When Cs2DyPu2S6 in C2/m is calculated with r²SCAN+rVV10, the Fermi-level density of states g(E_F) in the presence of SOC is 0.64 per eV per atom.

We ran DFT (r2SCAN) on tetragonal Ag3Ca2Ga4In in P-4m2 and found that its unscreened Drude plasma energy is 5.84 eV, its lowest of the three principal unscreened plasma energies is 5.10 eV, its energy of the lowest plasmon mode is 11.85 eV, its localised surface plasmon Q factor (−ε_1/ε_2) for 633 nm light is 0.92, its solar energy absorption of an opaque layer is 31 % and its luminous transmittance T_lum for a 10 nm thin film is 37 %.

We ran r²SCAN+rVV10 on TaN(10-11) (P-62m) grown on cubic BN(110) (remark: this method failed a lab check: work of separation) and found that its separation work is 1.71 J m-2.

We ran DFT (r2SCAN) on LaScAs2 in R-3m and found that its occupation n_4p per As atom is 4.0 and its As 4p-band center vs. E_F (occupied states) is -2.05 eV.